Ni3PtSi4Y2 (P-4m2) by DFT-r2SCAN → atomic volume 15.2 Å^3/atom
HfN2Th (I41/amd) by DFT-r2SCAN → volumetric mass density 12.59 g cm⁻³, energy relative to competing phases 220 meV/atom, cohesive energy of the solid 7.07 eV per atom, density of states at the Fermi level 0.43 per eV per atom
CoIrSe6 (P-1) by DFT-r2SCAN → resistivity–mean free path product along the worst axis 471 ×10⁻¹⁶ Ω m²
MnO3Y (P63cm), T = 300 K by r²SCAN+U → phonon thermal conductivity (κph) 10 W/(m·K), lattice contribution to thermal conductivity in the isotopically pure limit 10 W/(m·K), κ_lat (grain size 100 nm) 5.5 W/(m·K), thermal diffusivity α (lattice only) 4.0 mm²/s, CV 2.60 MJ/(m³ K), heat-capacity-weighted anharmonic phonon linewidth as a percentage of frequency 2.5
Ge3Hf5N (P63/mcm) by DFT-r2SCAN → lightness (L*) 74, color coordinate a* -2, b* value 1, C* (CIELAB color) 3
tusionite (B2MnO6Sn) by DFT-HSE06 → enthalpy of formation -2.20 eV per atom
O3SrTi (P4mm), electrons as charge carriers by r²SCAN + SOC → thermopower at 600 K for a doping level of 1e+18 cm⁻³ -666 μV/K, thermopower at 600 K for a doping level of 1e+19 cm⁻³ -469 μV/K, thermopower at 600 K for a doping level of 1e+20 cm⁻³ -283 μV/K, thermopower at 600 K for a doping level of 1e+21 cm⁻³ -136 μV/K
Br3CdCl3RbSb (P1) by DFT-PBEsol (remark: doubtful) → me* 1.06 m0